Compound & Space group & Case & Method & Remark & Result \\
\hline
BaCu$_{2}$S$_{4}$Sn & P3$_{1}$21, No. 152 & calculated at 300 K & r²SCAN & - & lattice thermal conductivity along the a axis 1.9 W/m-K; b-direction phonon thermal conductivity k$_{ph}$ 1.9 W/m-K; lattice thermal conductivity κ$_{l}$ in the c direction 1.8 W/m-K \\
zinc-blende AsGa & F-43m, No. 216 & H$_\text{i}$-N$_\text{As}$ & HSE & the host may rearrange around N_As–H_i(-1) & binding energy of the complex (isolated defects minus complex) for n-type limit, E$_{F}$ = E$_{c}$ 1.06 eV \\
Ba2SrSnN & P4/mmm & - & r2SCAN+rVV10 & - & average Bader volume of Ba 28.9 Å³; average Bader volume of Sr 21.8 Å³; average Bader volume of Sn 58.6 Å³; average Bader volume of N 19.7 Å³ \\
Ga$_{3}$GeRh$_{2}$Sc$_{3}$ & P-62m, No. 189 & - & r²SCAN & - & σ$_{abs}$/V for a small spherical nanoparticle in water at λ = 400–700 nm 13 μm²/μm³; σ$_{abs}$/V for a small spherical nanoparticle in water at λ = 700–1350 nm 4.4 μm²/μm³ \\
a-SiN (atomic ratio Si:N = 88:12, 2.424 g/cm3) & - & - & r2SCAN+rVV10 & a learned potential made the glass & harmonic specific heat at 500 K 0.848 kJ/(kg K); harmonic specific heat at 600 K 0.875 kJ/(kg K) \\
AlCoFe$_{2}$ & Immm, No. 71 & - & r²SCAN & - & density of electronic states at ε$_{F}$ 0.57 per eV per atom \\
a-In–P–Te (16 at.% In, 12 at.% P and 72 at.% Te) & - & - & r²SCAN & a learned potential made the glass & static relative permittivity ε$_{r}$ 30.987 \\
amorphous hafnium silicon oxide (Hf$_{0.95}$Si$_{0.05}$O$_{2}$) & - & - & r2SCAN+rVV10 & a learned potential made the glass; this method failed its lab check; its conductivities tend to be low & κ$_{AF}$(300 K) 0.814 W/m-K; coefficient of thermal diffusivity at 300 K 0.326 mm²/s \\
Cu$_{2}$Hf$_{4}$S & C2/m, No. 12 & - & r²SCAN & - & bulk elastic modulus 140 GPa \\
Sc4MgAgIn2 & R-3m & - & r²SCAN & - & crystallographic density D$_{x}$ 5.16 g/cm3 \\
As$_{4}$HgIn$_{4}$Se & R3m, No. 160 & - & r²SCAN & - & a-axis lattice constant 4.327 Å; length of lattice vector c 53.14 Å; crystallographic density D$_{x}$ 6.006 g/cm3; ⟨d$_{NN}$⟩ 2.623 Å \\
Ni$_{2}$Pd$_{11}$Sr$_{5}$ & P-6m2, No. 187 & - & r²SCAN & - & calculated electronic band gap 0.00 eV \\
Pt$_{3}$Co on a ZrO$_{2}$ substrate & - & - & r2SCAN with HSE06 band edges & a learned potential made the glass; doubtful & E$_{F}$ − E$_{v}$ at the interface 2.963 eV \\
Be$_{2}$CaGe$_{2}$ & P4/nmm, No. 129 & - & r²SCAN & - & C$_{11}$ 142 GPa; C$_{12}$ 66.1 GPa; C$_{13}$ 30.0 GPa; C$_{33}$ 181 GPa; C$_{44}$ 65.4 GPa; C$_{66}$ 53.6 GPa \\
F$_{6}$HfMn & R-3, No. 148 & lattice fixed to that of MnTiF$_{6}$ & GGA-PBEsol & - & maximum spin magnetic moment on a single atom 4.340 Bohr magnetons \\
AgCl$_{7}$Cs$_{2}$ & I4/mmm, No. 139 & - & r2SCAN+rVV10 & - & hole effective mass in the ab plane 2.2 m_e; hole effective mass along [001] 1.3 m_e \\
Rh6GeB3 & P21/m & - & r²SCAN & - & average Bader volume of Rh 14.9 Å³; average Bader volume of Ge 12.8 Å³; average Bader volume of B 6.6 Å³ \\
PtS2 & R-3m & S vacancy & HSE & - & donor level (+/0) above E$_{v}$ 0.35 eV; donor level (+/0) below E$_{c}$ 1.41 eV; acceptor level (0/-) above E$_{v}$ 1.26 eV; acceptor level (0/-) below E$_{c}$ 0.50 eV; double acceptor level (-/2-) above E$_{v}$ 1.70 eV; double acceptor level (-/2-) below E$_{c}$ 0.06 eV \\
Sm(OH)2F & P21/m & - & r²SCAN & - & splitting of the top two valence bands 0.13 eV \\
AlCo$_{4}$Mn$_{3}$ & I4/mmm, No. 139 & Co$_\text{Al}^{0}$, 32-atom cell, μ$_{i}$ = μ$_{i}$(pure element) & SevenNet-0 (machine-learned potential) & doubtful: it relaxed to a cell whose proportions differ from the given one's by over 8% & ΔE$_{f}$ 1.69 eV \\
Pb2Zn2SeSTe2 & Pm & - & HSE & - & ΔH$_{f}$ -0.55 eV/atom \\
CuScSe$_{2}$ & Pnma, No. 62 & - & PET-OMat-S (machine-learned potential) & - & ΔH$_{f}$ -1.10 eV/atom \\
monoclinic PrY$_{3}$S$_{6}$ & P2$_{1}$/m & - & r²SCAN & - & c$_{V}$(298 K) 0.383 kJ/(kg K) \\
AgF$_{6}$GaMg & P-31c, No. 163 & mobile electrons & HSE06 + SOC & - & Seebeck coefficient at 900 K and a carrier concentration of 1e+18 cm⁻³ -557 μV/K; Seebeck coefficient at 900 K and a carrier concentration of 1e+19 cm⁻³ -360 μV/K; Seebeck coefficient at 900 K and a carrier concentration of 1e+20 cm⁻³ -177 μV/K \\